At the LDA level, B8N7As (space group Fmm2) shows a unit cell volume (64 atoms) of 623.4 Å³.
According to PET-OMat-S+D3(BJ) (machine-learned potential), KLaTi2O6 (space group P4/mmm) has a unit cell volume of 119.6 Å³ and a number of formula units Z of 1.
According to r2SCAN, V4C2AsP (space group P-6m2) has a unit cell volume of 91.12 Å³, a number of formula units Z of 1 and a volume per atom of 11.39 Å³.
According to HSE06+D3, Te4Bi3AsCl4 (space group Cm) has a unit cell volume of 776.7 Å³, a number of atoms in the cell of 24 and a volume per atom of 32.36 Å³.